First-principles data

Crystal  Space group  Theory  Remark  Cell volume (Z = 2) [Å³]
D022 Mn3Ga  I4/mmm  DFT-LDA  doubtful  88.83
Re7CN2  P-3m1  r2SCAN meta-GGA  -  235.4